{"compound": "S1 Se1 Si1", "space_group": "Ima2", "method": "hybrid DFT (HSE06)", "magnetic moment [μB per formula unit]": 0.00}
{"compound": "Ag2 Si2 U1", "space_group": "I4/mmm", "method": "hybrid DFT (HSE06)", "remark": "another spin order may be lower", "magnetic moment [μB per formula unit]": 2.95}
{"compound": "Al1 K1 Sn5", "space_group": "P1", "method": "r2SCAN+rVV10", "magnetic moment [μB per formula unit]": 0.00}
{"compound": "Ba1 O6 Ti3", "space_group": "P4/mmm", "method": "DFT (PBEsol)", "remark": "another spin order may be lower", "magnetic moment [μB per formula unit]": 1.71}
{"compound": "Cu1 Fe1 Ga1 O5 Rh1", "space_group": "P3m1", "method": "HSE06+D3", "remark": "the magnetic order is undecided", "magnetic moment [μB per formula unit]": 0.00}
{"compound": "V3Pd12Al", "space_group": "P4/mmm", "method": "DFT (r2SCAN)", "magnetic moment [μB per formula unit]": 0.00}
{"compound": "K1 O8 Se2 V1", "space_group": "C2/m", "method": "sX-LDA", "remark": "another spin order may be lower", "magnetic moment [μB per formula unit]": 2.00}
{"compound": "B4 Lu1", "space_group": "P4/mbm", "method": "DFT (r2SCAN)", "magnetic moment [μB per formula unit]": 0.00}
{"compound": "Co1 Nb1 Ru3 Ti3", "space_group": "P4mm", "method": "hybrid DFT (HSE06)", "remark": "another spin order may be lower", "magnetic moment [μB per formula unit]": 1.93}
{"compound": "Co1 Lu1 Sn1", "space_group": "Pnma", "method": "DFT (r2SCAN)", "magnetic moment [μB per formula unit]": 0.00}
{"compound": "Co1 F6 Li1 Pb1", "space_group": "P321", "method": "DFT (r2SCAN)", "remark": "another spin order may be lower", "magnetic moment [μB per formula unit]": 1.33}
{"compound": "Y6Al2O", "space_group": "Fm-3m", "method": "DFT (r2SCAN)", "magnetic moment [μB per formula unit]": 0.00}
{"compound": "F5 Na1 O1 Te1", "space_group": "P4/n", "method": "r2SCAN+rVV10", "magnetic moment [μB per formula unit]": 0.00}
{"compound": "Al1 I3 O9", "space_group": "P6₃", "method": "DFT (r2SCAN)", "magnetic moment [μB per formula unit]": 0.00}
{"compound": "Co4 In1 Ni1", "space_group": "P6̄m2", "method": "DFT (PBEsol)", "remark": "another spin order may be lower", "magnetic moment [μB per formula unit]": 7.05}
{"compound": "Cl3 Mn1 Na1", "space_group": "R3̄", "method": "r2SCAN+U", "magnetic moment [μB per formula unit]": 0.00}